First-principles data

- CoGaV₃Se₈ in R3m: r²SCAN volume of the conventional unit cell (hexagonal axes) 800.7 Å³, number of formula units Z 3
- hafnium orthosilicate in Fmmm: MACE-MPA-0 (machine-learned potential) volume of the conventional unit cell 1151 Å³, number of atoms in the cell 48
- Ga₂Se₂S in Cm: MACE-MPA-0+D3(BJ) (machine-learned potential) volume of the conventional unit cell 444.4 Å³, number of atoms in the cell 20
- NaNbO2S in P4/mmm: GGA-PBEsol volume of the conventional unit cell 76.12 Å³, number of formula units Z 1
- rhombohedral antimony: PW91 volume of the conventional unit cell (hexagonal axes, 6 atoms) 191.2 Å³
- Ag2CuRu in P4mm: GGA-PBEsol volume of the conventional unit cell 57.86 Å³, number of atoms in the cell 4, volume per atom 14.46 Å³
- RbTlHg₂Cl₈ in P1̄: r²SCAN+rVV10 volume of the conventional unit cell 346.3 Å³, number of atoms in the cell 12
- C₁₆H₁₂N₂S₄ in P1̄: r²SCAN+rVV10 volume of the conventional unit cell (68 atoms) 762.3 Å³, volume per atom 11.21 Å³
- CClP in I4mm: MACE-MPA-0+D3(BJ) (machine-learned potential) volume of the conventional unit cell 209.9 Å³, number of formula units Z 2
- Si₆CGe₅ in P3m1: GFN1-xTB (tight binding) volume of the conventional unit cell (12 atoms) 251.3 Å³
- InB₃P₃As in Cm: r²SCAN volume of the conventional unit cell 246.6 Å³, number of atoms in the cell 16
- TiVSi in P4/nmm: GGA-PBEsol volume of the conventional unit cell 84.49 Å³, number of formula units Z 2
- Al₄Pt₂GaSi in P6̄m2: r²SCAN+rVV10+SOC volume of the conventional unit cell 126.4 Å³, number of formula units Z 1, volume per atom 15.80 Å³
- Ba₂AuN in R3̄m: r²SCAN+rVV10 volume of the conventional unit cell (hexagonal axes, Z = 3) 330.5 Å³, volume per atom 27.54 Å³
- Pd8Se7S in P1: GGA-PBEsol volume of the conventional unit cell 306.4 Å³, number of formula units Z 1
- Ca₂NiSi₂ in C2/m: GGA-PBE volume of the conventional unit cell (Z = 4) 403.6 Å³, volume per atom 20.18 Å³